Simulation summary

MACE-MPA-0 (machine-learned potential) gives rhombohedral TaSnSi4CGe5 in No. 146 a lowest optical phonon at the zone centre (negative if imaginary) of -69.44 cm⁻¹.
PBEsol predicts that tetragonal BeMgSn2P4 in No. 121 has a lowest optical phonon at the zone centre (negative if imaginary) of 90.01 cm⁻¹.
MACE-MPA-0 (machine-learned potential) gives orthorhombic CoPdB2 in No. 38 a lowest optical phonon at the zone centre (negative if imaginary) of 139.3 cm⁻¹.
r2SCAN gives tetragonal CaZn2WAs4 in No. 121 a lowest optical phonon at the zone centre (negative if imaginary) of 38.00 cm⁻¹.